Simulation summary

Crystal	Symmetry	Theory	Result
monoclinic CeU2Se6	#12	r²SCAN+rVV10	cohesive energy (E_coh) 5.18 eV atom⁻¹; electronic DOS g(E_F) 0.66 per eV per atom; bare Sommerfeld coefficient 14.04 mJ/(mol K²); D_calc 6.46 g/cc; formation energy with SOC -1.577 eV atom⁻¹
trigonal PdB	#164	DFT-PBEsol	frequency of the lowest Γ-point optical mode (negative values denote imaginary frequencies) 111.7 1/cm; linear CTE α_avg (300 K) 7.345 ×10⁻⁶ K⁻¹; linear thermal expansivity normal to the c-axis at 300 K 8.286 ×10⁻⁶ K⁻¹; α_c at 300 K 5.463 ×10⁻⁶ K⁻¹; Grüneisen parameter at 300 K 1.498; heat capacity at 300 K under constant pressure 38.52 J/(mol K)
trigonal Pt2InSe3	#164	DFT-r2SCAN	E_hull 13 meV atom⁻¹; cohesive energy (E_coh) 4.07 eV atom⁻¹; electronic DOS g(E_F) 0.23 per eV per atom; bare Sommerfeld coefficient 3.30 mJ/(mol K²); D_calc 9.47 g/cc; formation energy with SOC -0.500 eV atom⁻¹
Nb3CrMn8	Cm	DFT-r2SCAN	cohesive energy (E_coh) 4.00 eV atom⁻¹; electronic DOS g(E_F) 0.61 per eV per atom; bare Sommerfeld coefficient 17.4 mJ/(mol K²); D_calc 7.32 g/cc
rhombohedral MgPt(BO3)2	#148	DFT-r2SCAN	entropy of lattice vibrations at 50 K 4 J/(mol K); entropy of lattice vibrations at 100 K 21 J/(mol K); entropy of lattice vibrations at 200 K 71 J/(mol K); entropy of lattice vibrations at 298 K 122 J/(mol K); entropy of lattice vibrations at 600 K 248 J/(mol K); entropy of lattice vibrations at 1000 K 362 J/(mol K)
Li3CrF6	R3	harmonic phonons (r²SCAN+U, with PBEsol+U's Born charges)	first phononic bandgap edge ratio f_upper/f_lower from r2SCAN+U (1 when there is no gap) 1; phonon zero-point energy E_ZP from r2SCAN with a Hubbard U correction 60.6 meV atom⁻¹; S_vib (298 K, r2SCAN+U) 192 J/(mol K); C_V at 298 K (harmonic, r²SCAN+U) 200 J/(mol K)
tetragonal La5Fe2Au	#140	DFT-r2SCAN	E_hull 121 meV atom⁻¹; cohesive energy (E_coh) 4.17 eV atom⁻¹; electronic DOS g(E_F) 0.96 per eV per atom; bare Sommerfeld coefficient 18.08 mJ/(mol K²); D_calc 7.42 g/cc; formation energy with SOC -0.127 eV atom⁻¹
TaFe2Ru	P4mm	DFT-r2SCAN	E_hull 52 meV atom⁻¹; cohesive energy (E_coh) 6.06 eV atom⁻¹; electronic DOS g(E_F) 0.24 per eV per atom; bare Sommerfeld coefficient 2.28 mJ/(mol K²); D_calc 11.83 g/cc; formation energy with SOC -0.168 eV atom⁻¹
cubic Sc3BSn	#221	PET-OMAD-S (machine-learned potential)	linear CTE α_avg (300 K) 8.477 ×10⁻⁶ K⁻¹; Grüneisen parameter at 300 K 1.151; heat capacity at 300 K under constant pressure 109.95 J/(mol K); entropy at 298.15 K 138.85 J/(mol K)
tetragonal NbNi14In	#123	DFT-r2SCAN	E_hull 60 meV atom⁻¹; cohesive energy (E_coh) 4.66 eV atom⁻¹; electronic DOS g(E_F) 0.96 per eV per atom; bare Sommerfeld coefficient 36.2 mJ/(mol K²); D_calc 9.34 g/cc
tetragonal Na2PtCuAl4Ge2	#139	r²SCAN, quasi-harmonic to first order, at constant pressure, with the electrons' part, if any	heat capacity at constant pressure at 300 K (r2SCAN) 237 J/(mol K)
ZrPt6Sn	P4/mmm	DFT-r2SCAN	E_hull 0.0 meV atom⁻¹; cohesive energy (E_coh) 6.14 eV atom⁻¹; electronic DOS g(E_F) 0.23 per eV per atom; bare Sommerfeld coefficient 4.24 mJ/(mol K²); D_calc 17.57 g/cc; formation energy with SOC -0.725 eV atom⁻¹
tetragonal NiCuS2	#115	PBEsol+DMFT	γ 11.112 mJ/(mol K²)
Zr2TiNi2	Immm	DFT-r2SCAN	E_hull 63 meV atom⁻¹; cohesive energy (E_coh) 5.38 eV atom⁻¹; electronic DOS g(E_F) 1.21 per eV per atom; bare Sommerfeld coefficient 14.25 mJ/(mol K²); D_calc 6.88 g/cc
trigonal Ba3Se2S	#164	r²SCAN+rVV10	entropy of lattice vibrations at 50 K 40.2 J/(mol K); entropy of lattice vibrations at 100 K 108.6 J/(mol K); entropy of lattice vibrations at 200 K 201.0 J/(mol K); entropy of lattice vibrations at 298 K 258.0 J/(mol K); entropy of lattice vibrations at 600 K 361.2 J/(mol K); entropy of lattice vibrations at 1000 K 437.4 J/(mol K)
Fe2Ru9Cu	P4/mmm	PBEsol+DMFT	γ 47.09 mJ/(mol K²)